Simulation summary

[r2SCAN+rVV10 with HSE06 band edges] Ni(001) on HfO2(210) (polar orthorhombic hafnia structure): electron barrier = 2.66 eV; vs experiment: Ni on HfO2: Schottky barrier for electrons = 3.4 eV (ALD film on (100) Si, internal photoemission)
[r2SCAN+rVV10 with HSE06 band edges] WN(10-10) [P-6m2]/MgSb2O6(100) [P42/mnm] contact (remark: this method failed a lab check: a barrier's change between two metals on one substrate): electron barrier = -0.240 eV, hole barrier = 3.51 eV
[r2SCAN with hybrid band edges] 4H-SiC channel with an a-Ga2O3 dielectric (remark: a learned potential made the glass; this method failed a lab check: barrier for electrons): electron barrier = -1.01 eV; vs experiment: the interface of SiC with Ga2O3 (amorphous): conduction band offset = 0.89 eV (SiC's edge is the higher, amorphous Ga2O3 with 6H-SiC, by PVD, XPS Kraut method)
[r2SCAN with hybrid band edges] GaN channel with an a-Ba0.8Si0.2O1.2 dielectric (remark: a learned potential made the glass; this method failed a lab check: barrier for electrons): electron barrier = 1.479 eV
[r2SCAN with HSE06 band edges] ZrGe2/Si(100) contact: electron barrier = 0.37 eV, hole barrier = 0.75 eV
[r2SCAN+rVV10 with HSE06 band edges] NiSi2(111)–MoSi2N4 monolayer interface (remark: this method failed a lab check: a barrier's change between two contacts, against spectra): electron barrier = 0.861 eV, hole barrier = 1.516 eV
[r2SCAN with HSE06 band edges] ErAs/AlGaN2(0001) contact (remark: this method failed its lab check; 4f levels left out): electron barrier = 0.56 eV, hole barrier = 3.63 eV
[r2SCAN+rVV10 with HSE06 band edges] Mg(10-10) [P63/mmc]/CuBS2(101) [I-42d] contact (remark: this method failed a lab check: a barrier's change between two metals on one substrate): electron barrier = 1.38 eV, hole barrier = 1.35 eV
[r2SCAN+rVV10 with HSE06 band edges] ScB2(10-11) [P6/mmm]/RbDyO2(0001) [R-3m] contact (remark: this method failed a lab check: a barrier's change between two metals on one substrate; 4f levels left out): electron barrier = 4.31 eV, hole barrier = 0.72 eV
[r2SCAN+rVV10 with HSE06 band edges] Mo(110) deposited on B-type pentoxide-type Ta2O5(100): electron barrier = 1.03 eV
[r2SCAN+rVV10 with HSE06 band edges] Fm-3m Pt(100) on Pnnm RuAs2(101) (remark: this method failed a lab check: a barrier's change between two metals on one substrate): electron barrier = 0.48 eV, hole barrier = 0.51 eV
[r2SCAN+rVV10 with HSE06 band edges] Fe3Si(111) [Fm-3m]/InSe(0001) [R3m] contact (remark: this method failed a lab check: a barrier's change between two metals on one substrate): electron barrier = 0.84 eV, hole barrier = 0.29 eV
[r2SCAN+rVV10 with HSE06 band edges] SrHg(110) [Pm-3m]/InSb(110) [F-43m] contact (remark: this method failed a lab check: a barrier's change between two metals on one substrate): electron barrier = -0.181 eV, hole barrier = 0.270 eV
[r2SCAN with HSE06 band edges] Lu on InAlP2(001) (remark: this method failed a lab check: a barrier's change between two contacts on one III–V crystal; this method failed a lab check: a barrier's change between two nitrides or other such compounds on Si or Ge): electron barrier = 0.801 eV, hole barrier = 1.43 eV
[r2SCAN+rVV10 with HSE06 band edges] AcH2(110) [Fm-3m]/MgAl2O4(110) [Fd-3m] contact (remark: this method failed a lab check: a barrier's change between two metals on one substrate): electron barrier = 2.03 eV, hole barrier = 5.24 eV
[r2SCAN with HSE06 band edges] Sc5Si3/Si(100) contact, with C segregated at the interface (remark: this method failed its lab check): electron barrier = 0.19 eV, hole barrier = 0.93 eV
[HSE06] Si→As substitution at the Ti5Si3(10-11)/Si(001) junction interface, 1.69×10¹⁴ per cm² (remark: another sort of site lies lower; an idealized interface; the same calculation in r2SCAN failed its lab check): electron barrier = 0.17 eV, hole barrier = 0.98 eV
[r2SCAN+rVV10 with HSE06 band edges] monolayer h-BN on HfTe2: electron barrier = 3.70 eV, hole barrier = 1.921 eV
[r2SCAN with hybrid band edges] amorphous Er0.6Si0.4O1.7 on Si (remark: a learned potential made the glass; this method failed its lab check; 4f levels left out): electron barrier = 2.147 eV, hole barrier = 3.586 eV
[r2SCAN+rVV10 with HSE06 band edges] Cmcm Hf3AlN(001) on P4/nmm NdOCl(001) (remark: this method failed a lab check: a barrier's change between two metals on one substrate; 4f levels left out): electron barrier = 1.36 eV, hole barrier = 4.58 eV
[r2SCAN+rVV10 with HSE06 band edges] HfSiS(001) [P4/nmm]/KH(100) [Fm-3m] contact (remark: this method failed a lab check: a barrier's change between two metals on one substrate): electron barrier = 3.95 eV, hole barrier = 0.553 eV
[r2SCAN+rVV10 with HSE06 band edges] C(0001) [P63/mmc]/Li3P(0001) [P63/mmc] contact (remark: this method failed a lab check: a barrier's change between two metals on one substrate): electron barrier = 1.02 eV, hole barrier = 0.262 eV
[r2SCAN+rVV10 with HSE06 band edges] monolayer SnS2 on Bi(0001) (remark: this method failed a lab check: a barrier's change between two contacts, against spectra): electron barrier = 0.193 eV, hole barrier = 2.27 eV
[r2SCAN with HSE06 band edges] Mg2Er/3C-SiC(100) contact (remark: this method failed its lab check; 4f levels left out): electron barrier = 0.17 eV, hole barrier = 2.05 eV
[r2SCAN+rVV10 with HSE06 band edges] Fm-3m Au(111) on Pmn21 Ag3PS4(010) (remark: this method failed a lab check: a barrier's change between two metals on one substrate): electron barrier = 1.41 eV, hole barrier = 0.889 eV
[r2SCAN+rVV10 with HSE06 band edges] monolayer MoS2 on Ta(110) (remark: the sheet didn't stay whole; this method failed a lab check: a barrier's change between two contacts, against spectra): electron barrier = 0.889 eV, hole barrier = 1.189 eV
[r2SCAN+rVV10 with HSE06 band edges] Ca(111) [Fm-3m]/KErS2(0001) [R-3m] contact (remark: this method failed a lab check: a barrier's change between two metals on one substrate; 4f levels left out): electron barrier = 2.95 eV, hole barrier = 0.245 eV
[r2SCAN with hybrid band edges] InAlAs2 channel with an a-Ti0.7Si0.3O2 dielectric (remark: a learned potential made the glass; this method failed its lab check): electron barrier = 0.887 eV, hole barrier = 3.653 eV
[r2SCAN+rVV10 with HSE06 band edges] P63/mcm Zr5Ge3(10-10) on P-4m2 AlGaAs2(112) [zincblende (110)] (remark: this method failed a lab check: a barrier's change between two metals on one substrate): electron barrier = 0.81 eV, hole barrier = 0.94 eV
[r2SCAN+rVV10 with HSE06 band edges] Nb2CS2–SnO monolayer interface (remark: this method failed a lab check: a barrier's change between two contacts, against spectra): electron barrier = 3.052 eV, hole barrier = 0.937 eV
[r2SCAN+rVV10 with HSE06 band edges] Pm-3m NbIr3(111) on R-3c AlF3(0001) (remark: this method failed a lab check: a barrier's change between two metals on one substrate): electron barrier = 3.78 eV, hole barrier = 6.97 eV
[r2SCAN+rVV10 with HSE06 band edges] NdPt2(111) [Fd-3m]/AlN(11-20) [P63mc] contact (remark: this method failed a lab check: a barrier's change between two metals on one substrate; 4f levels left out): electron barrier = 2.53 eV, hole barrier = 3.11 eV